DFT results

According to PBEsol+DMFT at 600 K with a fixed double counting, paramagnetic, Zr2Ru5Si3 [Cmc21] has a paramagnet's gap by DMFT of 0.0 eV, a mass enhancement by DMFT of 1.10, an electronic heat capacity coefficient γ by DMFT, per formula unit of 18.7 mJ/(mol K²), an instantaneous local moment by DMFT of 1.495 μB and a lasting local moment by DMFT of 0.11 μB. At the r²SCAN level, Sc3RuB7 [Cmcm] shows a plasma frequency of 2.13 eV, a rms Fermi velocity of 2.42 ×10⁵ m/s, a resistivity times mean free path of 31.5 ×10⁻¹⁶ Ω m², a lowest plasma frequency of 1.90 eV, a highest plasma frequency of 2.31 eV and a resistivity times mean free path along best axis of 25.5 ×10⁻¹⁶ Ω m².